compound; symmetry; theory; result
SnPtPrLi; Cmc2₁; DFT-r2SCAN; "cell volume V 349.8 Å³; number of formula units Z 4; volume per atom 21.86 Å³"
chromium tetrafluoride; C2/c; r²SCAN+U; "conventional cell volume 1002 Å³; number of formula units Z 16"
SnCuHf; P6₃mc; DFT-PBE; cell volume V (6 atoms) 112.4 Å³
MoNbS₄; Pm; GFN1-xTB (tight binding); unit-cell volume (6 atoms) 99.14 Å³